| Compound | Space group | Method | Result |
|---|---|---|---|
| Bi2GaBa6 | P-62m, #189 | MS-PBEl | density of states within about 0.4 eV of the Fermi level 1.006 states/eV per atom |
| Ru2CaGeSi | I4mm, #107 | r²SCAN | bulk modulus 119 GPa |